DFT results

BaCuSb (P6_3/mmc), electrons in the conduction band; HSE06 with spin–orbit coupling; max. power factor/τ (Seebeck magnitude ≥ 100 μV/K, T = 300 K) 8.0 ×10¹⁰ W/(m K² s); max. power factor/τ (Seebeck magnitude ≥ 100 μV/K, T = 600 K) 37 ×10¹⁰ W/(m K² s)
MgCdTe2 (Cm), free holes; r²SCAN with spin–orbit coupling; (S²σ/τ)_max at T = 300 K 7.1 ×10¹⁰ W/(m K² s); (S²σ/τ)_max at T = 600 K 19 ×10¹⁰ W/(m K² s); (S²σ/τ)_max at T = 900 K 33 ×10¹⁰ W/(m K² s)
YAG (yttrium aluminium garnet), free holes; HSE; (S²σ/τ)_max at T = 300 K 9.8 ×10¹⁰ W/(m K² s); (S²σ/τ)_max at T = 600 K 13 ×10¹⁰ W/(m K² s); (S²σ/τ)_max at T = 900 K 13 ×10¹⁰ W/(m K² s)
KSr4(BO3)3 (Ama2), electrons in the conduction band; r²SCAN with spin–orbit coupling; (S²σ/τ)_max at T = 300 K 2.9 ×10¹⁰ W/(m K² s); (S²σ/τ)_max at T = 600 K 8.2 ×10¹⁰ W/(m K² s); (S²σ/τ)_max at T = 900 K 15 ×10¹⁰ W/(m K² s)